First-principles data

C2CoNd in #9 by r2SCAN meta-GGA → ΔE_f -0.31 eV atom⁻¹